First-principles data

* RhScSb [F-43m]: DFT (r2SCAN) TCR at room temperature 0.36 % per K, electrical resistivity at 77 K 4.6 μΩ·cm, 8 nm wire resistivity at room temperature along the best of three axes 46 μΩ·cm, current-weighted carrier mean free path ℓ (300 K) 4.5 nm, Drude relaxation time at room temperature 8.6 fs, electronic thermal conductivity from the Wiedemann–Franz law at room temperature 25 W/mK